| Compound | Space group | System | Method | Remark | Result |
|---|---|---|---|---|---|
| gallium antimonide-I | - | carbon replacing antimony, at the allowed chemical potentials that minimize its formation energy | r²SCAN+rVV10 with HSE06 band edges | - | defect formation energy at the valence band maximum (q = 0) 2.38 eV; defect formation energy at the valence band maximum (q = -1) 2.40 eV |
| TaInSr2O6 | I4/m | lanthanum replacing strontium, at the allowed chemical potentials that minimize its formation energy | r²SCAN with HSE06 band edges | further charges may be stable; The perfect crystal gains by a distortion that a defect or a carrier set off in another calculation, so it is probably unstable at 0 K, and these numbers are for the undistorted form | defect formation energy at the valence band maximum (q = +1) -3.31 eV; defect formation energy at the valence band maximum (q = -1) 6.48 eV |
| Al2GeSe | I-42d | Ge on Al's site, in the growth that favours it most | r²SCAN with HSE06 band edges | - | defect formation energy at the valence band maximum (q = +1) 0.32 eV; defect formation energy at the valence band maximum (q = -1) 3.18 eV |
| CdAlSbS | R3m | Al on Cd's site, in the growth that favours it most | r²SCAN+rVV10 with HSE06 band edges | - | defect formation energy at the valence band maximum (q = +1) -0.17 eV; defect formation energy at the valence band maximum (q = 0) 0.85 eV |
| Mg2HgS3 | Fdd2 | Hg vacancy, in the growth that favours it most | r²SCAN with HSE06 band edges | further charges may be stable | defect formation energy at the valence band maximum (q = +4) 0.28 eV; defect formation energy at the valence band maximum (q = +3) 0.53 eV; defect formation energy at the valence band maximum (q = +2) 0.74 eV; defect formation energy at the valence band maximum (q = +1) 2.01 eV; defect formation energy at the valence band maximum (q = 0) 2.66 eV; defect formation energy at the valence band maximum (q = -1) 3.49 eV |
| BeMgO2 | Pna21 | magnesium interstitial, at the allowed chemical potentials that minimize its formation energy | r²SCAN with HSE06 band edges | further charges may be stable | defect formation energy at the valence band maximum (q = +2) -4.77 eV |
| Mg6SeS5 | C2/m | sulfur-on-selenium antisite defect, at the allowed chemical potentials that minimize its formation energy | r²SCAN with HSE06 band edges | - | defect formation energy at the valence band maximum (q = +1) -0.11 eV; defect formation energy at the valence band maximum (q = 0) -0.02 eV |
| lutetium niobate (LuNbO4) | P2/c | lutetium interstitial, at the allowed chemical potentials that minimize its formation energy | r²SCAN with HSE06 band edges | - | defect formation energy at the valence band maximum (q = +3) -5.65 eV; defect formation energy at the valence band maximum (q = +2) -2.26 eV; defect formation energy at the valence band maximum (q = +1) 1.50 eV; defect formation energy at the valence band maximum (q = 0) 5.47 eV |
| NdBi2O4Br | P4/mmm | Nd on Bi's site, in the growth that favours it most | r²SCAN with HSE06 band edges | Its formation energy is below zero at every Fermi level, so either the crystal takes up this defect in bulk, or a competing phase that would limit it isn't listed | defect formation energy at the valence band maximum (q = 0) -0.19 eV |
| Sc2ZnO4 spinel | - | cobalt replacing zinc, at the allowed chemical potentials that minimize its formation energy | r²SCAN with HSE06 band edges | further charges may be stable | defect formation energy at the valence band maximum (q = +3) -1.79 eV; defect formation energy at the valence band maximum (q = +2) -2.56 eV; defect formation energy at the valence band maximum (q = +1) -1.57 eV; defect formation energy at the valence band maximum (q = -1) 4.99 eV |
| 3R-silver indium oxide | - | nitrogen replacing oxygen, at the chemical potentials of the host's decomposition phases | r²SCAN with HSE06 band edges | further charges may be stable | defect formation energy at the valence band maximum (q = 0) 5.14 eV; defect formation energy at the valence band maximum (q = -1) 5.88 eV |
| olivine-type Mg2SiS4 | - | nitrogen replacing sulfur, 4c position, (x, y, z) = (0.07, 0.25, 0.74), growth chemical potentials minimizing the defect's E_form | r²SCAN with HSE06 band edges | further charges may be stable | defect formation energy at the valence band maximum (q = +1) 2.77 eV; defect formation energy at the valence band maximum (q = 0) 2.88 eV; defect formation energy at the valence band maximum (q = -1) 3.82 eV |
| CdZnTe2 | P3m1 | Fe on Zn's site, in the growth that favours it most | r²SCAN+rVV10 with HSE06 band edges | - | defect formation energy at the valence band maximum (q = +1) 0.22 eV; defect formation energy at the valence band maximum (q = 0) 0.42 eV; defect formation energy at the valence band maximum (q = -1) 1.83 eV |
| ordered Ga0.25Al0.75N | Cm | nitrogen-on-aluminum antisite defect, 2a site, fractional coordinates 0.5, 0, 0.5, growth limit where the defect forms most readily | r²SCAN with HSE06 band edges | further charges may be stable | defect formation energy at the valence band maximum (q = +2) 5.80 eV; defect formation energy at the valence band maximum (q = +1) 6.86 eV; defect formation energy at the valence band maximum (q = 0) 9.13 eV; defect formation energy at the valence band maximum (q = -1) 11.82 eV; defect formation energy at the valence band maximum (q = -2) 15.30 eV; defect formation energy at the valence band maximum (q = -3) 19.26 eV |
| CsPrS2 | R-3m | Ho on Pr's site, in the growth that favours it most | r²SCAN+rVV10 with HSE06 band edges | - | defect formation energy at the valence band maximum (q = +2) -0.11 eV; defect formation energy at the valence band maximum (q = +1) -0.06 eV; defect formation energy at the valence band maximum (q = 0) 0.16 eV |
| beta-AgVO3 | Cm | interstitial V, in equilibrium with the phases into which the crystal would decompose | r²SCAN with HSE06 band edges | - | defect formation energy at the valence band maximum (q = +3) -0.11 eV; defect formation energy at the valence band maximum (q = +1) 2.58 eV; defect formation energy at the valence band maximum (q = 0) 4.60 eV |